First-principles data

| Compound | Symmetry | Case | Method | Remark | Highest optical phonon frequency at Γ [1/cm] |
|---|---|---|---|---|---|
| MgHg2ZnTe4 | Pmm2 | on the lattice of CdHg2ZnTe4 | MACE-MPA-0 (machine-learned potential) | without LO-TO splitting | 221 |
| YTlS2 | R-3m | - | GGA-PBEsol | without LO-TO splitting | 266 |